DFT results

Formula & Symmetry & Theory & Remark & Total spin moment [μB/formula unit] \\
\hline
CdGeN$_2$ & I$\bar{4}$2d & DFT (PBEsol) & - & 0.00 \\
gadolinium nickel platinum carbide Gd$_4$Ni$_2$PtC$_5$ & C2/m & PBE+U & another spin order may be lower & 28.93 \\
intermetallic PtBe & P4/mmm & r2SCAN meta-GGA & - & 0.00 \\
intermetallic TiMnRuAl & F$\bar{4}$3m & DFT (PBEsol) & - & 1.94 \\
copper magnesium cobalt oxide CuMg$_6$CoO$_8$ & P4/mmm & r2SCAN+U & - & 2.00 \\
Nb9B2C8 & R-3m & r2SCAN meta-GGA & - & 0.00 \\
Mn$_3$ZnSr$_8$Ge$_8$O$_4$S$_{24}$ & I$\bar{4}$ & r2SCAN meta-GGA & the magnetic order is undecided & 5.00 \\
Mn$_2$SeTe & P$\bar{6}$m2 & optB88-vdW & - & 0.00 \\
Ba3Hf2GeO9 & P-3m1 & r2SCANh & - & 0.00 \\
MgLiBN$_2$ & I$\bar{4}$m2 & r2SCAN meta-GGA & - & 0.00 \\
Ba2Sr6Ca3 & R-3m & r2SCAN meta-GGA & - & 0.00 \\
zinc manganese iron oxide Zn$_{11}$Mn$_6$Fe$_6$O$_{32}$ & R32 & r2SCAN+U & - & 0.00 \\
cadmium beryllium oxide Cd$_2$BeO$_3$ & Cmc2$_1$ & HSE06 hybrid DFT & - & 0.00 \\
lithium platinum antimonide Li$_5$Pt$_3$Sb$_3$ & I$\bar{4}$m2 & DFT (PBEsol) & - & 0.00 \\
Al$_4$Hg$_3$Li$_6$SiS$_{14}$ & P3 & r2SCAN meta-GGA & - & 0.00 \\
Zn$_{16}$O$_{15}$N & Cm & B3LYP & the magnetic order is undecided & 0.00 \\
chromium molybdenum telluride Cr$_2$Mo$_2$Te$_5$ & P$\bar{1}$ & r2SCAN+rVV10 & the magnetic order is undecided & 6.58 \\
Tc$_3$Sn$_3$Sr$_2$Ba$_4$O$_{18}$ & P4/mbm & HSE06 hybrid DFT & - & 0.00 \\
iron sulfide Fe$_3$S$_4$ & Fd$\bar{3}$m & DFT (PBEsol) & - & 1.90 \\
Cd$_2$Mg$_2$TeSe$_3$ & C2 & r2SCAN+rVV10 & - & 0.00 \\
scandium hafnium iron silicide ScHf$_2$Fe$_4$Si$_4$ & C2/m & r2SCAN meta-GGA & - & 0.00 \\
intermetallic Mg$_4$In$_{15}$Bi & P4/mmm & r2SCAN+rVV10 & - & 0.00 \\
rubidium plutonium telluride RbPuTe$_2$ & P6$_3$/mmc & r2SCAN+rVV10 & - & 5.0 \\
intermetallic YScCu$_2$Ga & P4$_2$/mnm & r2SCAN meta-GGA & - & 0.00 \\
intermetallic ZnFeIr$_2$ & Fm$\bar{3}$m & HSE06 hybrid DFT & - & 4.29 \\
AlBe$_6$Mg$_4$LiH$_{24}$ & Cm & r2SCAN meta-GGA & - & 0.00 \\
intermetallic Hf$_2$FeCu & Fm$\bar{3}$m & r2SCAN+rVV10 & - & 0.30 \\
Sr$_2$NF & R$\bar{3}$m & r2SCAN meta-GGA & - & 0.00 \\
strontium magnesium beryllium arsenide Sr$_3$MgBe$_5$As$_6$ & P31m & r2SCANh & - & 0.00 \\
WCrCl$_5$F & P1 & DFT (PBEsol) & not the ground state & 1.43 \\
K5Tl3Gd2O10 & R-3m & r2SCAN meta-GGA & - & 0.00 \\
TiMn$_2$AgLiSe$_6$ & P312 & r2SCAN+rVV10 & another spin order may be lower & 8.00 \\